Computed values

When the interface of Si with Ge is measured, the valence band offset is 0.2 eV (Ge's edge is the higher, (111) face, thin Ge overlayer on (111) Si, varies with sample preparation, probably not pseudomorphic, photoemission spectroscopy). r²SCAN+rVV10 with dielectric-dependent hybrid r²SCAN band edges predicts that Ge(110)/Si(110), lattice match 3 has a VBO (Ge relative to Si) of 0.84 eV.
GGA-PBEsol predicts that C4H7BrINSe2 (space group Cc) (remark: doubtful) has a hole conductivity effective mass (directional harmonic mean) of 3.211 mₑ.
r2SCAN meta-GGA predicts that a random alloy of ScV0.5As0.5O4 (space group I41/amd) has a mean V–O NN distance of 1.70 angstrom and a mean As–O NN distance of 1.68 angstrom.
r²SCAN+rVV10 predicts that Cs3RbCd2Br8 (space group P-3m1) has an electron effective mass in the ab plane of 0.41 mₑ and an electron effective mass along the c axis of 0.42 mₑ.